Crystal; Space group; Case; Method; Remark; Result
Y2ScRhGa3Sn2; Amm2; -; r2SCAN; -; "distance between the nearest scandium and rhodium atoms 2.63 Å; distance between the nearest rhodium and gallium atoms 2.65 Å; distance between the nearest gallium and tin atoms 2.85 Å; distance between the nearest yttrium and rhodium atoms 2.86 Å"
AgIn5Te8; P-42m; -; r2SCAN and r2SCAN+rVV10; -; "refractive index for light polarized perpendicular to the c axis 3.053; refractive index for light polarized along the c axis 3.066"
HgAsP; R3m; -; r2SCAN+rVV10 and r2SCAN; -; "peak center of the strongest Raman line 428 cm⁻¹; integrated intensity of the strongest Raman line as a percentage of the total 46; Raman scattering efficiency S of the strongest mode 11000 ×10⁻⁹ per cm per sr; total Raman efficiency S_tot 23000 ×10⁻⁹ per cm per sr; average electronic dielectric constant 13.36"
Y2ZnInAl; P21/m; -; r2SCAN; metallic, and in good metals electrons carry most of the heat; "Pugh's ductility index (B/G) 1.89; compressional wave velocity 4.56 km s⁻¹; transverse sound velocity 2.54 km s⁻¹; average sound velocity 2.83 km s⁻¹; Debye temperature 294 K; minimum lattice contribution to the thermal conductivity 0.65 W/(m·K)"
KZn2BO3Cl2; R32; -; HSE06+BSE; -; "binding energy of the lowest zero-momentum exciton 1.173 eV; optical gap (lowest bright exciton) 4.836 eV; n(589 nm) with excitonic effects 1.624"
K2LiBO3; C2; -; r2SCAN; -; ε_s 8.7
TaVSe3; C2/m; -; r2SCAN+rVV10; -; V/N 21.0 Å³/atom
RbLaW2O8; C2/m; W-site Nb, Wyck. 4h, x/a = 0, y/b = 0.34, z/c = 0.5; r2SCAN with HSE06 band edges; -; "(0/-1) CTL above the VBM 1.23 eV; (0/-1) CTL below the CBM 3.97 eV"
stannite Cu2ZnGeSe4; I-42m; -; LDA; -; ΔE_f -0.33 eV atom⁻¹
PtIn4; Pm-3m; -; PET-OMat-S (machine-learned potential); -; bulk elastic modulus 47 GPa
C10H14MnN4O8; P-1; -; r2SCAN+rVV10; -; "E_hull 215 meV per atom; atomization energy per atom 4.74 eV atom⁻¹; calculated density 1.84 g/cm^3"
Cu(111) on a Pt2Si(100) substrate; -; -; r2SCAN+rVV10; -; "W_sep 3.13 J/m^2; effective work of adhesion min(W_sep, 2γ_metal) 3.13 J/m^2; contact angle 46 °; interface spacing 2.10 Å"
LaCuSi3; I4mm; -; r2SCAN; -; resistivity × MFP, worst axis 26.0 ×10⁻¹⁶ Ω m²
BaZnSe2; P42/m; Zn-site Sb, 1 in every 8 substituted; r2SCAN; doubtful; calculated maximum bandgap in the neighbourhood of the Fermi energy 0.812 eV
HfSiO4; I41/amd; defect pair of O-site N and Si-site P; PBE0; "N_O–P_Si(+6) may not be converged; the host may rearrange around N_O–P_Si(+6); N_O(+5) may not be converged; the host may rearrange around N_O(+5)"; complex binding energy (N_O^{+5} + P_Si^{+1} ⇌ (N_O–P_Si)^{+6}, positive if bound) -1.40 eV
Ag2Se; Cmcm; -; r2SCAN shifted to the HSE06 gap; -; "refractive index in the long-wavelength limit 2.92; high-frequency relative permittivity 8.52; refractive index at 589 nm 3.59; long-wavelength birefringence 0.381; birefringence value (Δn) at λ = 589 nm 0.814; E_onset (direct absorption, α = 1/μm) 1.77 eV"
Zr6RuPt; I4/mmm; -; r2SCAN; -; "unscreened free-electron (Drude) plasma energy 3.83 eV; minimum unscreened plasma energy over polarizations 3.13 eV; lowest bulk plasmon energy 16.11 eV; localized surface plasmon resonance quality factor −ε_1/ε_2 at 633 nm 0.27; solar absorptance at zero transmittance 37 %; luminous transmittance of a 10 nm thick film 20 %"
Mn3Ru2CoAs3; Amm2; (010) surface, 5.5 Å film; PBEsol; -; γ_surf 1.89 J/m^2
NiPt4Cu; P4/mmm; -; r2SCAN; -; "magnitude of the Cu quadrupole coupling constant 5.08 MHz; highest Cu NQR frequency 2.54 MHz"
La2PtAgGe4; Amm2; -; r2SCAN; -; bulk elastic modulus 92 GPa
P6222 TaGe2(0001) deposited on P3121 Te(10-10); -; -; r2SCAN+rVV10; -; "shortest interatomic distance across the interface 2.63 Å; interfacial dipole shift -0.21 eV"
In2BiTe; R-3m; -; r2SCAN; -; "(1/ρ)(dρ/dT) at 300 K 0.34 % per K; electrical resistivity at 77 K 5.3 uOhm cm; lowest 8 nm nanowire resistivity among the three axes at 300 K 46 uOhm cm; current-weighted electron mean free path at 300 K 7.5 nm; Drude relaxation time at 300 K 6.0 fs; electron thermal conductivity k_e at 300 K (WF law) 31 W/(m·K)"
Sr3GeN3 (10-11); R-3; terminated by Sr over N, from the bulk band edges; HSE06; -; surface electron affinity (EA) 1.48 eV
Pna21 ZnSiN2(010)/P63mc AlN(11-20) heterojunction, coincidence cell 2; -; -; r2SCAN+rVV10 with HSE06 band edges; -; "valence-band edge of ZnSiN2 above that of AlN 0.398 eV; conduction-band edge of ZnSiN2 above that of AlN -0.367 eV"
La5BiSb4; R-3m; -; r2SCAN+rVV10; -; "second-order elastic constant C11 97.6 GPa; second-order elastic constant C12 28.8 GPa; second-order elastic constant C13 42.4 GPa; second-order elastic constant C33 84.3 GPa; second-order elastic constant C44 47.8 GPa; second-order elastic constant C14 19.0 GPa"
amorphous SnO2 on monolayer WS2; -; -; r2SCAN with hybrid band edges; "a learned potential made the glass; this method failed its lab check"; "conduction-edge offset (SnO2 relative to WS2) -2.174 eV; valence-edge offset (hole barrier) 2.972 eV"
KBeSiH5; C2/m; -; G₀W₀@r2SCAN; -; "calculated lowest direct G₀W₀ quasiparticle gap including SOC 5.72 eV; calculated E_g,dir − E_g (G0W0+SOC) 0.10 eV"
RbKAlF5; Pmmm; -; PET-MAD-S 1.6 (machine-learned potential); -; V/N 16.9 Å³/atom
FrK4H5; C2/m; -; r2SCAN+rVV10 shifted to the HSE06 gap; -; "E_onset (direct absorption, α = 1/μm) 3.82 eV; calculated absorption onset relative to the band gap 0.09 eV; E_onset (direct absorption, α = 10/μm) 4.07 eV; direct absorption coefficient at 589 nm 0.00 per μm; maximum theoretical PV efficiency for a 0.5-micrometer-thick absorber (direct absorption only) 0.2 %"
RbCdGaBr6; P312; -; PET-OMAD-S (machine-learned potential); -; lowest zone-center optical phonon frequency (negative if imaginary) 27.81 cm⁻¹
ScAlSi2; I-4m2; -; r2SCAN; -; "imaginary part of the interband dielectric function at 0.5 eV 23; imaginary part of the interband dielectric function at 0.75 eV 44; imaginary part of the interband dielectric function at 1 eV 54; imaginary part of the interband dielectric function at 1.25 eV 41; imaginary part of the interband dielectric function at 1.5 eV 39; imaginary part of the interband dielectric function at 2 eV 39"
TmBi2Se4Br; P4/mmm; -; HSE06; -; V/N 29.9 Å³/atom